First-principles data

compound, symmetry, method, result
hcp Ag, P63/mmc, SCC-DFTB (tight binding), unit cell volume 38.59 Å³; number of atoms in the cell 2
Na3ScF6, Fm-3m, PET-OMat-S (machine-learned potential), unit cell volume (40 atoms) 598.8 Å³; volume per atom 14.97 Å³
C8H9NO3, P-1, r2SCAN+rVV10, unit cell volume (42 atoms) 358.7 Å³
InGaCdO4, R3m, PBE, unit cell volume (hexagonal axes) 278.1 Å³; number of formula units Z 3
rubidium cerium mercury oxide RbCeHgO3, Amm2, r2SCAN, unit cell volume 2727 Å³; number of atoms in the cell 144
ordered Mg0.5Cd0.5S, P3m1, BLYP, unit cell volume 103.9 Å³; number of atoms in the cell 4
potassium sodium nickel fluoride KNaNiF4, Fmm2, CHGNet 0.3.0 (machine-learned potential), unit cell volume (Z = 4) 409.2 Å³; volume per atom 14.61 Å³
aluminum selenide AlSe, Fm-3m, OFR2, unit cell volume (Z = 4) 158.2 Å³
silver cadmium indium selenide AgCd2InSe4, I-42m, OFR2, unit cell volume (Z = 2) 445.4 Å³
lithium chromium oxide Li3Cr2O5, P-1, r2SCAN+U, unit cell volume (20 atoms) 169.0 Å³; volume per atom 8.450 Å³
Mg-La-Y compound MgLaY, I4mm, HSE06, unit cell volume 762.1 Å³; number of formula units Z 8
indium aluminum arsenide InAl3As4, I4/mmm, GFN1-xTB (tight binding), unit cell volume 269.8 Å³; number of formula units Z 2
scandium indium aluminum nitride ScIn3AlN5, R3m, HSE06, unit cell volume (hexagonal axes) 426.9 Å³; number of formula units Z 3
Al6S2OSe6, Imm2, HSE06, unit cell volume 722.3 Å³; number of formula units Z 2
silver titanium telluride Ag4TiTe4, I-42m, PBEsol, unit cell volume 503.9 Å³; number of formula units Z 2
Zr2Ti2GeSi, P4mm, LAK, unit cell volume 110.6 Å³; number of formula units Z 1